## monoclinic PdBrCl in P2₁/c, monoclinic
r2SCAN+rVV10 results
net magnetic moment: 0.00 μB/formula unit

## monoclinic Ag₈In₈AsTe₇Se₈ in C2, monoclinic
HSEsol results
magnetic moment per formula unit: 0.00 μB

## KZnPd2F8 in P-1
DFT (r2SCAN) results
magnetic moment: 1.00 μB per formula unit

## tetragonal NaLaVO₄ in P4/nmm, tetragonal
DFT (PBEsol) results
remark: not the ground state
total magnetic moment per formula unit: 0.77 μB

## trigonal Ga₄Si in P3m1, trigonal
DFT (r2SCAN) results
total spin moment per formula unit: 0.00 μB

## Fe4Pd6ZnAg in I4/mmm
HSEsol results
remark: another spin order may be lower
total magnetic moment: 14.94 μB/formula unit

## Bi2Mg8Te5 in I-4m2
r2SCAN+rVV10 results
magnetic moment: 0.00 μB per formula unit

## Rb2MnBr4 in I4/mmm
PBEsol+SOC results
remark: not the ground state
total magnetic moment: 5.00 μB/formula unit